{"compound": "mullite-type PbAlO(BO3)", "method": "DFT-r2SCAN", "electronic contribution to the dielectric constant": 3.95, "ε_ionic": 7.96, "RI": 1.99, "birefringence Δn": 0.110, "R (below E_g)": 0.109, "electronic polarizability [Å³ per formula unit]": 9.62}
{"compound": "Sr3Ni2O6", "space_group": "R-3c", "method": "DFT-HSE06", "electronic contribution to the dielectric constant": 4.55, "RI": 2.13, "birefringence Δn": 0.177, "R (below E_g)": 0.131, "electronic polarizability [Å³ per formula unit]": 18.1}